Bi4Ge3O12 in I-43d, wavelength: 248, thickness: 2000, diameter: 80, bias: 5, gap: HSE06, bands: hse06
functional: a photodiode's simulation (drift-diffusion, with HSE06's gap and carriers and r2SCAN's spectrum)
photodiode 3 dB bandwidth: 0.94 GHz
quantum efficiency η at λ = 248 nm: 100 %
bandwidth-efficiency product: 0.94 GHz
photodiode saturation current density: 118.4 A/cm²

Sb4(P2Se6)3 in P21/c
functional: a photodiode's simulation (drift-diffusion, with HSE06's gap and AMSET on r2SCAN's bands)
remark: for evenly absorbed light, since the calculation absorbs none
photodiode 3 dB bandwidth: 1.03 GHz
photodiode saturation current density: 781.8 A/cm²

monoclinic Sr2CaB2O6 in C2/m, No. 12
functional: a photodiode's simulation (drift-diffusion, with HSE06's gap and AMSET on r2SCAN's bands)
photodiode 3 dB bandwidth: 1.582 GHz
bandwidth-efficiency product: 0.05 GHz
photodiode saturation current density: 799.7 A/cm²
quantum efficiency η at λ = 213 nm: 3 %

orthorhombic VZn2N3 in Cmc21, No. 36, wavelength: 405, thickness: 400, diameter: 20, bias: 0.8, gap: HSE06, bands: semilocal, electron mobility: 15
functional: a photodiode's simulation (drift-diffusion from r2SCAN and HSE06, with an input set by hand)
remark: with an input set by hand
photodiode 3 dB bandwidth: 16.80 GHz
quantum efficiency η at λ = 405 nm: 89 %
bandwidth-efficiency product: 14.88 GHz
photodiode saturation current density: 5713.7 A/cm²